zinc-blende AlAs in F-43m was studied in PBEsol, where its theoretical density equals 3.70 g/cm^3 and its energy relative to competing phases equals -437 meV/atom. Experimentally, it has a density of 3.76 g/cm³ (cubic, 300 K).